r²SCAN gives Na₇K₅O₆ in C2 a magnetization M of 0.00 Bohr magnetons per atom. r²SCAN+rVV10 predicts that TiPO₄F in C2/c has a magnetization M of 0.00 Bohr magnetons per atom. r²SCAN+rVV10 predicts that Cs2K2CdP2 in R-3m has a magnetization M of 0.00 Bohr magnetons per atom. r²SCAN predicts that CrCuB in Cmcm has a magnetization M of 0.55 Bohr magnetons per atom. r²SCAN+rVV10 gives La3Th2 in R-3m a magnetization M of 0.00 Bohr magnetons per atom. r²SCAN+U predicts that zinc-blende MnO has a magnetization M of 0.00 Bohr magnetons per atom. r²SCAN gives LiCaMnH8 in I-4 a magnetization M of 0.00 Bohr magnetons per atom. r²SCAN gives PbLuLi in F4̄3m a magnetization M of 0.00 Bohr magnetons per atom.